DFT results

| Compound | Symmetry | Method | Result |
|---|---|---|---|
| K3Ac2BiO6 | C2/m, No. 12 | DFT (r2SCAN) | zz component of the Bi electric-field-gradient tensor in its principal axis system -0.52 ×10²¹ V/m²; bismuth electric field gradient (EFG) asymmetry parameter 0.70; absolute value of the nuclear quadrupole coupling constant of bismuth 5.32 MHz; Bi NQR frequency ν_NQR (highest line) 0.850 MHz; zz component of the Ac electric-field-gradient tensor in its principal axis system 42.2 ×10²¹ V/m²; actinium electric field gradient (EFG) asymmetry parameter 0.03 |
| C12H8CuN4O2 | P21, No. 4 | r2SCAN+rVV10 | zz component of the Cu electric-field-gradient tensor in its principal axis system -14.7 ×10²¹ V/m²; copper electric field gradient (EFG) asymmetry parameter 0.13; absolute value of the nuclear quadrupole coupling constant of copper 78.4 MHz; Cu NQR frequency ν_NQR (highest line) 39.3 MHz |
| PaCr2B6 | Immm, No. 71 | DFT (r2SCAN) | zz component of the Cr electric-field-gradient tensor in its principal axis system 5.20 ×10²¹ V/m²; chromium electric field gradient (EFG) asymmetry parameter 0.49; absolute value of the nuclear quadrupole coupling constant of chromium 18.9 MHz; Cr NQR frequency ν_NQR (highest line) 9.80 MHz |
| Sr2Cu4AuAs3 | P-4m2 | DFT (r2SCAN) | zz component of the Sr electric-field-gradient tensor in its principal axis system 1.11 ×10²¹ V/m²; strontium electric field gradient (EFG) asymmetry parameter 0.03; absolute value of the nuclear quadrupole coupling constant of strontium 8.18 MHz; Sr NQR frequency ν_NQR (highest line) 1.36 MHz |
| PdCu6Zn | P-6m2, No. 187 | DFT (r2SCAN) | zz component of the Pd electric-field-gradient tensor in its principal axis system 0.78 ×10²¹ V/m²; palladium electric field gradient (EFG) asymmetry parameter 0.00; absolute value of the nuclear quadrupole coupling constant of palladium 12.4 MHz; Pd NQR frequency ν_NQR (highest line) 3.71 MHz; zz component of the Zn electric-field-gradient tensor in its principal axis system 0.44 ×10²¹ V/m²; zinc electric field gradient (EFG) asymmetry parameter 0.00 |
| copper(III) fluoride (CuF3) | Im-3, No. 204 | DFT (r2SCAN) | zz component of the Cu electric-field-gradient tensor in its principal axis system -0.28 ×10²¹ V/m²; copper electric field gradient (EFG) asymmetry parameter 0.00; absolute value of the nuclear quadrupole coupling constant of copper 1.47 MHz; Cu NQR frequency ν_NQR (highest line) 0.736 MHz; zz component of the F electric-field-gradient tensor in its principal axis system 21.9 ×10²¹ V/m²; fluorine electric field gradient (EFG) asymmetry parameter 0.23 |
| tantalum diselenide (TaSe2) | Fmm2, No. 42 | r2SCAN+rVV10 | zz component of the Ta electric-field-gradient tensor in its principal axis system -18.0 ×10²¹ V/m²; tantalum electric field gradient (EFG) asymmetry parameter 0.08; absolute value of the nuclear quadrupole coupling constant of tantalum 1378 MHz; Ta NQR frequency ν_NQR (highest line) 295 MHz; zz component of the Se electric-field-gradient tensor in its principal axis system -6.25 ×10²¹ V/m²; selenium electric field gradient (EFG) asymmetry parameter 0.08 |
| CaP15 | P-1, No. 2 | r2SCAN+rVV10 | zz component of the Ca electric-field-gradient tensor in its principal axis system -2.04 ×10²¹ V/m²; calcium electric field gradient (EFG) asymmetry parameter 0.72; absolute value of the nuclear quadrupole coupling constant of calcium 2.01 MHz; Ca NQR frequency ν_NQR (highest line) 0.407 MHz |
| TaV3Se8 | P-6m2, No. 187 | r2SCAN+rVV10 | zz component of the Ta electric-field-gradient tensor in its principal axis system -17.1 ×10²¹ V/m²; tantalum electric field gradient (EFG) asymmetry parameter 0.00; absolute value of the nuclear quadrupole coupling constant of tantalum 1313 MHz; Ta NQR frequency ν_NQR (highest line) 281 MHz |
| La3YAl8 | P3m1, No. 156 | DFT (r2SCAN) | zz component of the Y electric-field-gradient tensor in its principal axis system -0.20 ×10²¹ V/m²; yttrium electric field gradient (EFG) asymmetry parameter 0.00 |
| Sr4RhSb | C2/c, No. 15 | DFT (r2SCAN) | zz component of the Rh electric-field-gradient tensor in its principal axis system -6.92 ×10²¹ V/m²; rhodium electric field gradient (EFG) asymmetry parameter 0.86 |
| Sc3ZrIr | C2/m, No. 12 | DFT (r2SCAN) | zz component of the Zr electric-field-gradient tensor in its principal axis system -4.09 ×10²¹ V/m²; zirconium electric field gradient (EFG) asymmetry parameter 0.47; absolute value of the nuclear quadrupole coupling constant of zirconium 17.4 MHz; Zr NQR frequency ν_NQR (highest line) 5.02 MHz |